DFT results

| compound | symmetry | functional | theoretical energy band gap [eV] |
|---|---|---|---|
| LaBi5O9 | Cm, #8 | HSE06 | 2.3 |